Calculated properties

Q: What does r2SCAN give for Zr₉W₄Ni (No. 194)?
A: The states at the Fermi level is 0.86 per eV per atom.

Q: What does r2SCAN give for TaCo₂B₂ (No. 139)?
A: The states at the Fermi level is 0.49 per eV per atom.

Task: estimate the r2SCAN result for Sc₅Au₄Ga (No. 123).
Answer: states at the Fermi level 0.58 per eV per atom

Q: What does r2SCAN give for Ni₃Al (No. 59)?
A: The states at the Fermi level is 0.87 per eV per atom.

Q: What does r2SCAN give for LaPO (Cmcm)?
A: The states at the Fermi level is 0.17 per eV per atom.

Task: estimate the r2SCAN result for ordered MnCo₂Ge₀.₇₅Si₀.₂₅ (No. 166).
Answer: states at the Fermi level 0.30 per eV per atom

Task: estimate the r2SCAN result for InNbSeS (P3m1).
Answer: states at the Fermi level 0.39 per eV per atom

Task: estimate the r2SCAN result for YTi₂CoIr (No. 107).
Answer: states at the Fermi level 0.68 per eV per atom

Task: estimate the r2SCAN result for Ca₂ZnAl₂ (No. 71).
Answer: states at the Fermi level 0.44 per eV per atom

Task: estimate the r2SCAN result for Ti₂CuZn₈ (No. 12).
Answer: states at the Fermi level 0.33 per eV per atom

Q: What does r2SCAN give for Pt₂NiSn (No. 123)?
A: The states at the Fermi level is 0.25 per eV per atom.

Q: What does r2SCAN give for VW8 (I4/mmm)?
A: The states at the Fermi level is 0.35 per eV per atom.